DFT results

InMnCu2 (Fm-3m)
functional: r2SCAN+SOC
mL(Cu) with spins along the a direction: 0.004 Bohr magnetons
mL(Mn) with spins along the a direction: 0.005 Bohr magnetons

MgScY2O (P4/mmm), (001) surface, outermost layer ScMg, subsurface Y2O
functional: r²SCAN
workfunction: 2.88 eV

Nb4InC2Bi (P-6m2)
functional: r²SCAN
PDOS(EF) of niobium 4d orbitals per eV per atom of Nb: 0.63
PDOS(EF) of indium 5s orbitals per eV per atom of In: 0.041
PDOS(EF) of indium 5p orbitals per eV per atom of In: 0.14
PDOS(EF) of carbon 2p orbitals per eV per atom of C: 0.090
PDOS(EF) of bismuth 6s orbitals per eV per atom of Bi: 0.030
PDOS(EF) of bismuth 6p orbitals per eV per atom of Bi: 0.31

KNaUF6 (P-3)
functional: r2SCAN+U
E_form: -3.66 eV/atom

RhMgCaGe2 (I-4m2)
functional: r²SCAN
incompressibility: 84 GPa

Nb4C3As (P6_3/mmc)
functional: r²SCAN
ε2^inter(3 eV): 14
ε2^inter(5 eV): 10

Bi2AuSe2 (P21/m)
functional: r2SCAN+rVV10
volume-normalized absorption cross section of a small nanosphere in water (400–700 nm): 9.6 μm²/μm³
volume-normalized absorption cross section of a small nanosphere in water (700–1350 nm): 2.9 μm²/μm³

CuRhGeS4 (Imma)
functional: r²SCAN
EFG tensor eigenvalue Vzz for Ge: -4.30 ×10²¹ V/m²
η of the EFG at Ge: 0.10
modulus of the germanium nuclear quadrupole coupling e²Qq/h: 20.4 MHz
highest Ge NQR frequency: 3.39 MHz

RuTe2 (Pa-3), nonmagnetic calculation
functional: r2SCAN+rVV10
E_form: -0.41 eV/atom
measured: RuTe2 (pyrite type, Pa-3): formation enthalpy = -179 kJ/mol (298 K)

Zr2CoNi9 (P4/mmm)
functional: r²SCAN
m(Co): 2.21 Bohr magnetons

InCaN (P4/nmm)
functional: r2SCAN+rVV10
density of states N(E) averaged over approximately EF ± 0.2 eV: 0.115 states/eV per atom

Au2Na6O (Fm-3m)
functional: r²SCAN
intraband plasma frequency: 2.96 eV
r.m.s. Fermi speed: 5.73 ×10⁵ m/s
ρ0λ product: 32.6 ×10⁻¹⁶ Ω m²

IrRuTiHf (F-43m), Ru-99 Moessbauer spectrometry
functional: r²SCAN
isomer shift at Ru nuclei with respect to a metallic Ru absorber: -0.16 mm/s
quadrupole coupling eQV_zz at the Ru site: 0.00 mm/s

Al3PtNi2 (P3m1), +1% equibiaxial strain in (10-10)
functional: r²SCAN
density of states N(E) averaged over approximately EF ± 0.2 eV: 0.467 states/eV per atom
strain energy per atom: 2.041 meV atom⁻¹
⟨σ∥⟩ (tension positive): 2.552 GPa

Nb3WSe8 (Cm)
functional: r2SCAN+rVV10
layer exfoliation energy: 23.6 meV/Å²
energy per atom required to isolate a layer from the bulk: 80 meV atom⁻¹
monolayer WF: 5.60 eV
net magnetisation M of the isolated layer: 1 μB per formula unit

K3TaO8 (I-42m), (101) surface
functional: r²SCAN
valence band maximum below the vacuum level: 4.19 eV